Computed values

DFT-r2SCAN predicts that Pb3BiNiNb3O13 [No. 7] has a unit cell volume of 597.2 Å³ and a number of formula units Z of 2. MACE-MPA-0 (machine-learned potential) predicts that RhAsS [Pmn21] has a unit cell volume (Z = 2) of 103.5 Å³. DFT-PBE predicts that Ti3Mo5CN7 [No. 8] has a volume of the conventional unit cell (Z = 2) of 320.5 Å³ and a volume per atom of 10.02 Å³. rev-vdW-DF2 gives NaYIn2Cl6 [No. 146] a unit cell volume (hexagonal axes, Z = 3) of 862.0 Å³.